First-principles data

hexagonal CuGeLu (space group P6_3mc) | DFT (r2SCAN) | mass per unit volume: 9.76 g cm⁻³ | decomposition energy (negative if stable): -59 meV atom⁻¹ | cohesive energy per atom: 4.74 eV/atom | total DOS at the Fermi energy: 0.12 per eV per atom